{"formula": "Cd3HgZnTe5", "sg": "No. 8", "xc": "PBE", "cell volume V [Å³]": 699.7, "number of formula units Z": 2}
{"formula": "SiIn", "sg": "I-4m2", "xc": "PET-MAD-S 1.6 (machine-learned potential)", "cell volume V (4 atoms) [Å³]": 84.41}
{"formula": "Co3PtSi4", "sg": "R3", "xc": "MACE-MPA-0 (machine-learned potential)", "cell volume V (hexagonal axes, 24 atoms) [Å³]": 280.9, "volume per atom [Å³]": 11.70}
{"formula": "BaSrAgIn", "sg": "No. 38", "xc": "r2SCAN", "cell volume V (8 atoms) [Å³]": 295.0}
{"formula": "sudburyite (palladium antimonide)", "xc": "PBEsol", "cell volume V (Z = 2) [Å³]": 80.63}
{"formula": "HfTi3O8", "sg": "No. 8", "xc": "GFN1-xTB (tight binding)", "cell volume V [Å³]": 269.9, "number of formula units Z": 2, "volume per atom [Å³]": 11.25}
{"formula": "Pb3Sn2S4Se", "sg": "No. 160", "xc": "optB88-vdW", "cell volume V (hexagonal axes, 30 atoms) [Å³]": 798.2, "volume per atom [Å³]": 26.61}
{"formula": "Rb2Sc2B2TeO10", "sg": "No. 14", "xc": "r2SCAN", "cell volume V [Å³]": 413.8, "number of atoms in the cell": 34}
{"formula": "La2PbHfO6", "sg": "No. 146", "xc": "r2SCAN", "cell volume V (hexagonal axes, Z = 3) [Å³]": 484.6}
{"formula": "Hf2Cu2PbSiAs2", "sg": "P-4m2", "xc": "r²SCAN+SOC", "cell volume V (8 atoms) [Å³]": 138.2}
{"formula": "CaCSbF", "sg": "No. 14", "xc": "r2SCAN", "cell volume V (48 atoms) [Å³]": 930.2}
{"formula": "LaAgO2", "sg": "P63/mmc", "xc": "r2SCAN", "cell volume V (8 atoms) [Å³]": 155.0}